{"compound": "double perovskite Ba2InSbO6", "method": "r2SCAN meta-GGA", "electron effective mass [mₑ]": 0.22}
{"compound": "Sc2GaN3", "space_group": "I4/mmm", "system": "-3% uniaxial strain along [001]", "method": "mBJ", "electron effective mass [mₑ]": 0.41}
{"compound": "tetragonal CdZnS2", "space_group": "P-4m2", "method": "SCAN", "electron effective mass [mₑ]": 0.17}
{"compound": "hexagonal NaSrP", "space_group": "P-62m", "method": "r2SCAN meta-GGA", "electron effective mass [mₑ]": 0.35}
{"compound": "tetragonal CsPb2Ta3O10", "space_group": "P4/mmm", "method": "r2SCAN meta-GGA", "electron effective mass [mₑ]": 0.46}
{"compound": "tetragonal GaBP2", "space_group": "P-4m2", "method": "DFT-LDA", "electron effective mass [mₑ]": 0.25}
{"compound": "zinc-blende GaP", "space_group": "F-43m", "system": "+2.4% biaxial strain in the (001) plane", "measured": "GaP (F-43m): electron mass 0.25 m_e (n-type, cyclotron mass, B along [100], pulsed-field cyclotron resonance)", "method": "DFT-LDA", "electron effective mass [mₑ]": 0.31}
{"compound": "BeZnS2", "space_group": "P63mc", "method": "revTPSS", "electron effective mass [mₑ]": 0.40}